Simulation summary

| formula | symmetry | case | method | remark | result | experiment |
|---|---|---|---|---|---|---|
| BaSI | C2/m | - | r2SCAN+rVV10 | - | magnetic moment 0.00 μB per atom | - |
| Sc3Ti4 | P63/m | - | r²SCAN | - | electrons per atom (filled shells, Sc 3d) 1.9; band centre from the Fermi level (filled shells, Sc 3d) -1.00 eV; electrons per atom (filled shells, Ti 3d) 2.9; band centre from the Fermi level (filled shells, Ti 3d) -1.05 eV | - |
| Ca3Cu4Si4 | Immm | - | r2SCAN with the coupling to phonons | - | Sommerfeld coefficient γ in r2SCAN 13.16 mJ/(mol K²) | - |
| Rb4NaPu3O12 | Im-3m | - | r2SCAN shifted to the HSE06 gap | - | refractive index at long wavelengths 2.10; electronic permittivity 4.42; refractive index at 589 nm 2.24; onset of direct absorption at 1 per μm 2.62 eV; computed onset above band gap 0.32 eV; onset of direct absorption at 10 per μm 2.96 eV | - |
| Sr2MgMoO6 | I4/m | La on Sr's site | r2SCAN with HSE06 band edges | further charges may be stable; Its formation energy is below zero at every Fermi level, so either the crystal takes up this defect in bulk, or a competing phase that would limit it isn't listed | transition level above valence band (+1/0) 3.02 eV; transition level below conduction band (+1/0) 0.52 eV | - |
| Zr4FeIr | I422 | - | r²SCAN | - | mean Bader charge (Zr) 1.03 e; mean Bader charge (Fe) -1.51 e; mean Bader charge (Ir) -2.62 e | - |
| 2H-tungsten(IV) selenide | P63/mmc | uniaxially strained by -3% along [0001], zero transverse strain | HSE06+D3(BJ) | - | computed band gap 1.32 eV | WSe2 (P63/mmc): band gap 1.2 eV (n-type) |
| NbFeP | Pnma | - | r²SCAN | - | density 7.91 g/cm³; energy above competing phases -49 meV/atom; cohesive energy 5.61 eV/atom; states at Fermi level 0.26 per eV per atom | - |